compound, symmetry, functional, remark, magnetic moment [μB per formula unit]
Re4HfCe, "P-3m1, trigonal", DFT (PBE), -, 0.00
Ga4ZnMnO8, "F-43m, cubic", r2SCAN meta-GGA, another spin order may be lower, 5.00
Sc4Sr3O8, "R-3m, rhombohedral", r2SCAN meta-GGA, -, 0.00
Rb2NaMnO4, P21/m, DFT (PBE), -, 0.00
MoV2TaO6, "R3, rhombohedral", r2SCAN+U, -, 0.00
Ge2WO6, "Cc, monoclinic", r2SCANh, -, 0.00
InV3O6, "R3, rhombohedral", HISS, another spin order may be lower, 6.0
Mn2Rh5AlB2, P4/mbm, r2SCAN meta-GGA, -, 0.00
Mn2AsBr, "P3m1, trigonal", optB88-vdW, -, 0.00
Rh3Mn3Si2B, "P-62m, hexagonal", r2SCAN meta-GGA, -, 12.66
SnZr8, "I4/mmm, tetragonal", r2SCAN meta-GGA, -, 0.00
Ni3ZrGe2, "C2/m, monoclinic", r2SCAN meta-GGA, the magnetic order is undecided, 0.00